Simulation summary

Calculations on orthorhombic Cr11SSi24 (space group F222) with r²SCANh yield a cell volume V (Z = 4) of 1678 Å³.

Calculations on trigonal AlGaN2 (space group P3m1) with DFT (PBE) yield a cell volume V of 44.89 Å³ and a number of atoms in the cell of 4.